Calculated properties

crystal  space group  theory  remark  result
Fe₂Pd₅Au₅  No. 12  r²SCAN  -  unit cell volume (Z = 2) 375.4 Å³
Cr₂P (dichromium phosphide)  No. 225  r²SCAN  doubtful  unit cell volume (12 atoms) 175.7 Å³; volume per atom 14.64 Å³
AuSnSb  No. 216  r²SCAN  -  unit cell volume 313.1 Å³; number of atoms in the cell 12; volume per atom 26.09 Å³
LiGaSe₂ (lithium gallium selenide)  No. 72  r2SCAN+D3(BJ)  -  unit cell volume (16 atoms) 351.6 Å³
antiperovskite Sr₃NSb  No. 221  PET-OMat-S+D3(BJ) (machine-learned potential)  -  unit cell volume (5 atoms) 136.8 Å³
ordered In₀.₅Al₀.₅N  No. 33  r²SCAN  -  unit cell volume 203.5 Å³; number of atoms in the cell 16; volume per atom 12.72 Å³
NSF  No. 1  r2SCAN+D4  -  unit cell volume (Z = 5) 266.2 Å³
Rb7O3F  Cmcm  r²SCAN  -  unit cell volume (44 atoms) 1185 Å³
Cu4Sn11Te13  P-3m1  r²SCAN  -  unit cell volume (28 atoms) 823.8 Å³; volume per atom 29.42 Å³
In₃Al₂N₂P₃  No. 160  PET-OMat-S (machine-learned potential)  -  unit cell volume (hexagonal axes) 593.4 Å³; number of atoms in the cell 30
SrSn₂O₃  No. 54  r2SCAN+rVV10  -  unit cell volume 538.8 Å³; number of atoms in the cell 24
calcite-type vanadium borate  -  GGA-PBEsol  -  unit cell volume (hexagonal axes, 30 atoms) 263.7 Å³; volume per atom 8.790 Å³